Q: What does r2SCAN give for Cr3MnNi12 (P4/mmm)?
A: The calculated energy band gap is 0.0 eV.

Task: estimate the r²SCAN with HSE06's shift result for glassy Si0.95B0.05OxNy (N/(N+O) = 0.58) (remark: a learned potential made the glass).
Answer: calculated E_g (Tauc) 5.287 eV and index of refraction at 633 nm 1.807

Task: estimate the r2SCAN result for PaFeSi (Cmcm).
Answer: EFG tensor eigenvalue V_zz for Fe 8.60 ×10²¹ V/m², Fe quadrupolar asymmetry parameter η_Q 0.12, EFG tensor eigenvalue V_zz for Si 2.18 ×10²¹ V/m² and Si quadrupolar asymmetry parameter η_Q 0.20

Task: estimate the r2SCAN result for ErNiRu (Imma).
Answer: K_0 160 GPa